Calculated properties

TaMo2B2 (P4/mbm) was studied in DFT-r2SCAN, where its unit cell volume (10 atoms) equals 117.7 Å³.